Simulation summary

| formula | symmetry | system | theory | remark | result |
|---|---|---|---|---|---|
| Cu4 La3 Rh2 | C2/m | - | r2SCAN meta-GGA | - | volume 20.8 Å³ per atom |
| Pm3̄m NdZn(110) covered by I4/mmm NbPd₃(001) | - | - | r2SCAN+rVV10 | - | work of separation 3.13 J/m²; shortest distance across 2.52 Å; contact potential 1.29 eV |
| Cu1 F12 Ta2 | P1̄ | - | r2SCAN+rVV10 | - | elastic constant (C11) 37.1 GPa; elastic constant (C12) 13.4 GPa; elastic constant (C13) 13.9 GPa; elastic constant (C22) 71.8 GPa; elastic constant (C23) 16.2 GPa; elastic constant (C33) 39.6 GPa |
| Cl18 Lu1 Ta6 | R3̄ | - | r2SCAN+rVV10 | - | quadrupole coupling size (Ta) 1171 MHz; highest NQR line (Ta) 251 MHz |
| Au2 Ga2 Hf1 La1 | P6̄m2 | - | r2SCAN meta-GGA | - | nearest neighbours (Au–Ga) 2.56 Å; nearest neighbours (Hf–Au) 2.96 Å; nearest neighbours (La–Ga) 3.37 Å |
| C₈H₁₆CoO₁₂ | P1̄ | - | r2SCAN+U+rVV10 | - | distance to the next valence band of its spin 0.33 eV |
| Au1 Mg2 Sc1 | P4mm | - | r2SCAN meta-GGA | - | resistivity times mean free path along worst axis 15.2 ×10⁻¹⁶ Ω m² |
| I41/amd YSi2(001) on Cmc21 ZrGeTe4(010) | - | - | r2SCAN+rVV10 | this method failed a lab check: work of separation | work of separation 0.323 J/m² |
| Ag6 O8 S1 Si1 | I4₁/amd | zinc on the silver site (4-fold site), 1 of 12 replaced | HSE06 hybrid DFT | - | computed widest gap near the Fermi level 0.836 eV; computed gap between filled and empty levels 0.000 eV |
| Hf3 S2 Se3 Te1 | P3m1 | - | r2SCAN-L | - | density of states within about 0.2 eV of the Fermi level 0.183 states/eV per atom |
| In2 Mg1 Se4 | P1̄ | - | r2SCAN+rVV10 | - | mean Bader charge (Mg) 1.66 e; mean Bader charge (In) 1.17 e; mean Bader charge (Se) -1.00 e |
| Au1 Ba1 Mg1 | P4/nmm | (100) facet, d_slab = 13.4 Å | vdW-DF3-opt1 | doubtful | density of states within about 0.2 eV of the Fermi level 0.830 states/eV per atom |
| Cu1 Ga1 Hg2 S4 | I4̄ | (110) facet, a half-occupied layer of CuHg termination above S | r2SCAN meta-GGA | - | surface energy 0.52 J/m² |
| Ni1 Tc1 | P4/mmm | - | r2SCAN meta-GGA | - | largest atomic moment 0.38 μB; magnetisation 0.00 T; size of the spin polarisation at Fermi level 0.00 % |
| Al1 As3 Ga2 | I4̄m2 | (001)-plane biaxial strain: -1% | GGA-PBEsol | - | lowest optical phonon at the zone centre (negative if imaginary) 69.45 cm⁻¹; mean lattice thermal conductivity at 300 K 30.86 W/(m K); lattice thermal conductivity across the c axis at 300 K 33.00 W/(m K); mean lattice thermal conductivity at 300 K with a single isotope of each element 31.27 W/(m K) |
| Fe4 Pt1 | I4/m | - | GGA-PBEsol | - | electron phonon coupling lambda (carriers by spin, minority) 0.42; transport electron phonon coupling (carriers by spin, minority) 0.42 |